Simulation summary

Crystal	Space group	Theory	Result
HfSe₂	Pa3̄, no. 205	HSE06+D3(BJ)	unit cell volume (12 atoms) 271.9 Å³; volume per atom 22.65 Å³
AlInAsSb	R3m, no. 160	PET-OMAD-S (machine-learned potential)	unit cell volume (hexagonal axes) 343.0 Å³; number of atoms in the cell 12
Hf₂ZrTiO₈	I4̄2m, no. 121	DFT (PBEsol)	unit cell volume (24 atoms) 259.3 Å³
IrVCl₆	R3̄, no. 148	r²SCAN+U	unit cell volume (hexagonal axes) 495.4 Å³; number of formula units Z 3; volume per atom 20.64 Å³
La₂Co₃	Cmce, no. 64	PET-OMat-S (machine-learned potential)	unit cell volume 381.1 Å³; number of formula units Z 4; volume per atom 19.05 Å³
SrTa2O6	P4/mmm	DFT (r2SCAN)	unit cell volume 123.2 Å³; number of atoms in the cell 9
NiCr3O6	R3	r²SCAN+U	unit cell volume (hexagonal axes, Z = 3) 288.6 Å³; volume per atom 9.620 Å³
CaTiPt₂Sn	I4̄m2, no. 119	vdW-DF3-opt2	unit cell volume 205.2 Å³; number of formula units Z 2